First-principles data

crystal; space group; case; functional; result
CaFe4Sn6; Fmm2; -; r2SCAN; DOS at E_F with SOC 0.52 per eV per atom
trigonal Sn4S6SeTe; P3m1; at the lattice parameters of Zr4S6SeTe; HSE06; calculated energy gap 0.00 eV